1. Be2Gd2MgO10Si2 (P21/c): r2SCAN+U, at the ground state's structure estimated EC − E_5d(Ce³⁺) 0.68 eV